DFT results

orthorhombic Ba3O9Ti2Zr (Pmm2), (010) in-plane biaxial strain of +3%
functional: r²SCAN
lattice parameter a: 4.200 angstrom
lattice constant b: 11.88 angstrom
lattice parameter c: 4.284 angstrom
mass density: 5.774 g/cc
average nearest-neighbour interatomic distance: 2.131 angstrom
shortest O–neighbor distance in the first coordination shell: 1.801 angstrom

TaSn2SSe5 (P3m1), -0.75% biaxial strain in the (0001) plane
functional: r2SCAN+D3(BJ)
lattice parameter a: 3.663 angstrom
lattice parameter c: 18.61 angstrom
mass density: 6.492 g/cc
average nearest-neighbour interatomic distance: 2.634 angstrom
shortest Sn–neighbor distance in the first coordination shell: 2.577 angstrom
first-shell Sn bond distance (max.): 2.669 angstrom

monoclinic Ca3Cl3S2SeTl3 (Cm), -2% uniaxial deformation along [100]
functional: r2SCAN+rVV10
lattice parameter a: 6.919 angstrom
lattice constant b: 12.29 angstrom
lattice parameter c: 8.180 angstrom
mass density: 4.888 g/cc
average nearest-neighbour interatomic distance: 2.829 angstrom
shortest Se–neighbor distance in the first coordination shell: 2.895 angstrom

tetragonal Co3Nb (I4/mmm), P = 3 GPa
functional: GGA-PBEsol
lattice parameter a: 3.581 angstrom
lattice parameter c: 7.208 angstrom
mass density: 9.690 g/cc
average nearest-neighbour interatomic distance: 2.532 angstrom
shortest Nb–neighbor distance in the first coordination shell: 2.532 angstrom
first-shell Nb bond distance (max.): 2.540 angstrom